Compound	Symmetry	Functional	Static permittivity, as AMSET was given it	Polar phonon's effective energy [meV]
Al1 Ca3 Sb3	Pnma	phonons at Γ and the response to a field (r2SCAN+rVV10)	17.1	25